crystal & symmetry & system & method & remark & result \\
\hline
monoclinic Eu5Ru2O12 & C2/m & - & r²SCAN & - & effective mass of electrons 32.00 m0 \\
C2H7N5O4 & P21/c & - & r2SCAN+rVV10 shifted to the HSE06 gap & - & refractive index extrapolated to infinite wavelength 1.80; ε_inf 3.24; index of refraction at 589 nm 1.89; Δn (long-wavelength limit) 0.569; optical birefringence at 589 nm 0.710; ν_d 10 \\
Ti2VIn & P4/mmm & - & r²SCAN & - & Néel point 219 K; mean-field estimate of the ordering temperature 284 K; Weiss temperature 181 K; magnon bandwidth 210 meV \\
Ca3Ag6Sn5 & Immm & - & r²SCAN & - & shear modulus G 27.1 GPa; Young modulus 71.2 GPa; Poisson ratio (ν) 0.31; D_calc 6.97 g/cc; bulk modulus (K) 63.5 GPa; universal elastic anisotropy index 0.14 \\
tetragonal Sc2IrGa5 & I4/mmm & - & r²SCAN & - & Sc 3d PDOS at E_F (states/eV/Sc atom) 0.64; Ir 5d PDOS at E_F (states/eV/Ir atom) 0.65; Ga 4s PDOS at E_F (states/eV/Ga atom) 0.065; Ga 4p PDOS at E_F (states/eV/Ga atom) 0.18 \\
triclinic SrMoON2 & P1 & - & r²SCAN & - & occupation n_4d per Mo atom 3.7; barycentre of the filled part of the Mo 4d band referenced to the valence band edge E_v -4.26 eV; occupation n_2p per O atom 5.0; barycentre of the filled part of the O 2p band referenced to the valence band edge E_v -3.12 eV; occupation n_2p per N atom 4.1; barycentre of the filled part of the N 2p band referenced to the valence band edge E_v -2.78 eV \\
tetragonal ZrPd6In & P4/mmm & - & DFT-LDA & doubtful: it includes the strain energy of another functional's geometry & heat of formation -0.69 eV atom⁻¹ \\
PdReCl6 & C2/m & - & r2SCAN+rVV10 & - & electron effective mass along the c axis 0.79 m0; electron effective mass along the b axis 8.8 m0 \\
tetragonal SrWO4 & P4/nbm & Sr-site La & r2SCAN with HSE06 band edges & further charges may be stable & PL FWHM (300 K, hole capture, initial charge 0) 0.71 eV \\
alpha-PtO2 & P6_3mc & O-site S, site 2b at 1/3 2/3 0.39, in equilibrium with the phases into which the crystal would decompose & r2SCAN+rVV10 with HSE06 band edges & - & formation energy with the Fermi level at midgap 3.42 eV \\
Ni7InSb2 & I4/mmm & - & r²SCAN & - & abs. cross section per particle volume (small sphere in water, 400–700 nm) 22 μm²/μm³; abs. cross section per particle volume (small sphere in water, 700–1350 nm) 3.7 μm²/μm³ \\
monoclinic Ca2Ti3O8 & C2/m & Ca self-interstitial & r2SCAN with HSE06 band edges & further charges may be stable & PL FWHM (300 K, hole capture, initial charge +1) 0.63 eV \\
rhombohedral MgGe2 & R-3m & - & GGA-PBEsol & - & Debye temperature from elastic constants 302.8 K \\
monoclinic C31H19N3 & Cc & - & rVV10 & - & effective mass of electrons 5.91 m0 \\
NbS3-HP & P21/m & at 600 K & r2SCAN+rVV10 & - & median phonon group velocity (heat-carrying modes, κ_max direction) 2.5 km/s; median τ of heat-carrying phonons along the κ_max direction 4.7 ps \\
Au5Ga2Sn2 & C2/m & - & r²SCAN & - & cell volume per atom 21.6 Å^3/atom \\